DFT results

* RhGa₂Ge (No. 63): r²SCAN free-carrier plasma frequency 3.83 eV, root-mean-square Fermi velocity 6.78 ×10⁵ m/s, resistivity–mean free path product (ρλ) 23.6 ×10⁻¹⁶ Ω m², ω_p,min 2.88 eV, maximum plasma energy ħω_p 4.95 eV, ρλ along the most favorable axis 14.6 ×10⁻¹⁶ Ω m²
* La₄N₂Te₃ (No. 62): HSE computed bandgap 1.4 eV